- Zr2Au4Ga3 (space group C2/m): r2SCAN volume of the conventional unit cell (18 atoms) 328.7 Å³, volume per atom 18.26 Å³